* sodium titanium fluoride NaTiF4 (Pbcn, No. 60): HSE06 high-frequency dielectric constant 2.08, refractive index 1.44, n_max − n_min 0.011, reflectance in the transparent region below the gap 0.033, electronic dipole polarizability 5.02 Å³ per formula unit
* intermetallic MgRh2Zn3 (P21/m, No. 11): r²SCAN modulus of elasticity in shear 46.9 GPa, E 126 GPa, negative ratio of transverse to axial strain 0.35, density 8.39 g/cm³, bulk modulus 136 GPa, A^U 2.0